Calculated properties

| Compound | Space group | expt. | Theory | Result |
|---|---|---|---|---|
| BaMnH9 (barium manganese hydride) | #194 | - | DFT-r2SCAN | hole effective mass in the ab plane 14 m_0; hole effective mass along the c axis 4.0 m_0 |
| Na3SF | #62 | - | DFT-r2SCAN | m*h,a 1.3 m_0; hole effective mass along the c axis 1.4 m_0; b-axis hole effective mass 5.6 m_0 |
| molybdomenite (PbSeO3) | - | - | DFT-r2SCAN | hole mass mh at 4 degrees from [10−1] 1.1 m_0; effective hole mass along a direction tilted 25° from the normal to the b–c plane 1.8 m_0; b-axis hole effective mass 6.8 m_0 |
| Rb2NdYSe4 (rubidium neodymium yttrium selenide) | #10 | - | r²SCAN+rVV10 | m*h,a 0.54 m_0; b-axis hole effective mass 0.54 m_0; hole effective mass perpendicular to the ab plane 3.2 m_0 |
| LiCeYS4 (lithium cerium yttrium sulfide) | #74 | - | r²SCAN+rVV10 | m*h,a 0.48 m_0; b-axis hole effective mass 40 m_0; hole effective mass along the c axis 49 m_0 |
| UIrS4 | P2/m | - | r²SCAN+rVV10 | b-axis hole effective mass 8.4 m_0 |
| Cu2Br13 | P-1 | - | r²SCAN+rVV10 | hole mass mh at 2 degrees from [101] 1.7 m_0; hole mass mh at 5 degrees from [10−1] 19 m_0 |
| Rb2Ni3S4 (rubidium nickel sulfide) | #194 | - | DFT-r2SCAN | hole effective mass in the ab plane 1.7 m_0 |
| CsSmHgTe3 | Cmcm | - | r²SCAN+rVV10 | m*h,a 0.18 m_0; hole effective mass along the c axis 1.1 m_0; b-axis hole effective mass 1.9 m_0 |
| NaAgCoBr4 (sodium silver cobalt bromide) | #82 | - | r²SCAN+U+rVV10 | hole effective mass in the ab plane 3.5 m_0; hole effective mass along the c axis 2.9 m_0 |
| C7H8ClNO2 | P21/c | - | r²SCAN+rVV10 | b-axis hole effective mass 4.9 m_0; hole effective mass mh* at 2° from the (001) normal 11 m_0; mh* (2° from a) 16 m_0 |
| Rb2LaScS4 | P2/m | - | r²SCAN+rVV10 | mh* (5° from a) 0.50 m_0; b-axis hole effective mass 1.1 m_0; hole effective mass mh* at 5° from the (001) normal 4.3 m_0 |
| Sc2O2IBr | C2/m | - | r²SCAN+rVV10 | b-axis hole effective mass 0.26 m_0; hole effective mass mh* at 18° from the (001) normal 6.0 m_0; mh* (18° from a) 18 m_0 |
| AgMnBr5 (silver manganese bromide) | #1 | - | r²SCAN+U+rVV10 | hole mass mh at 6 degrees from [110] 4.3 m_0; hole effective mass mh* at 14° from the (001) normal 9.5 m_0; hole mass mh at 14 degrees from [1−10] 18 m_0 |
| double perovskite IrSm2NaO6 | - | - | DFT-r2SCAN | effective hole mass along a direction tilted 16° from the normal to the b–c plane 5.4 m_0; b-axis hole effective mass 12 m_0; hole mass 16° off the c-axis 16 m_0 |
| C8H6AgN3O2 | #14 | - | r²SCAN+rVV10 | b-axis hole effective mass 4.5 m_0; hole effective mass along the c axis 22 m_0 |
| CaB2O4 | #9 | - | DFT-r2SCAN | hole effective mass mh* at 17° from the (001) normal 2.7 m_0; mh* (17° from a) 7.7 m_0; b-axis hole effective mass 7.9 m_0 |
| Fr2NpS3 (francium neptunium sulfide) | #15 | - | r²SCAN+rVV10 | hole effective mass along the c axis 0.97 m_0 |
| HfGeCl6 | P-31c | - | r²SCAN+rVV10 | hole effective mass in the ab plane 3.4 m_0; hole effective mass along the c axis 2.8 m_0 |
| K2CoPd2O6 (potassium cobalt palladium oxide) | #12 | - | r²SCAN+U | m*h,a 8.3 m_0; b-axis hole effective mass 21 m_0; hole effective mass perpendicular to the ab plane 24 m_0 |
| Cs2La10Co2I17 | C2/m | - | r²SCAN+rVV10 | b-axis hole effective mass 2.7 m_0; m*h,a 4.7 m_0 |
| Ta2FeRuAs2 (tantalum iron ruthenium arsenide) | #6 | - | DFT-r2SCAN | b-axis hole effective mass 0.82 m_0; effective hole mass along a direction tilted 11° from the normal to the b–c plane 0.86 m_0; hole mass 11° off the c-axis 1.0 m_0 |
| Zn2RhF8 | C2/m | - | DFT-r2SCAN | mh* (19° from a) 9.0 m_0; hole effective mass mh* at 19° from the (001) normal 9.9 m_0; b-axis hole effective mass 13 m_0 |
| AmClF2 | #63 | - | DFT-r2SCAN | b-axis hole effective mass 2.2 m_0; m*h,a 5.7 m_0; hole effective mass along the c axis 33 m_0 |
| KCrHfS4 | Pm | - | DFT-r2SCAN | m*h,a 0.39 m_0; b-axis hole effective mass 1.1 m_0 |
| ZnO (zinc oxide) | #62 | ZnO (P63mc): hole mass 0.59 m_e (in the basal plane, polaron mass); ZnO (wurtzite, P63mc): hole mass 0.59 m_e (along c, B valence band) | DFT-r2SCAN | b-axis hole effective mass 0.87 m_0; m*h,a 1.2 m_0; hole effective mass along the c axis 4.7 m_0 |
| C12H10I3N2Sb | P-1 | - | r²SCAN+rVV10 | hole effective mass mh* at 15° from the (001) normal 3.7 m_0; hole mass mh at 18 degrees from [1−10] 5.9 m_0; hole mass mh at 24 degrees from [110] 13 m_0 |
| Bi4FeAl7O18 (bismuth iron aluminum oxide) | #3 | - | r²SCAN+U | b-axis hole effective mass 16 m_0 |
| Li2PtBr6 | P-31m | - | r²SCAN+rVV10 | hole effective mass in the ab plane 2.6 m_0; hole effective mass along the c axis 1.4 m_0 |
| CaLaGaO4 (calcium lanthanum gallium oxide) | #62 | - | DFT-r2SCAN | b-axis hole effective mass 2.0 m_0; hole effective mass along the c axis 7.6 m_0; m*h,a 11 m_0 |
| C24H44N2O4 | #2 | - | r²SCAN+rVV10 | hole effective mass mh* at 15° from [010] 12 m_0 |
| Li2NaPS4 | #121 | - | DFT-r2SCAN | hole effective mass in the ab plane 3.1 m_0; hole effective mass along the c axis 1.7 m_0 |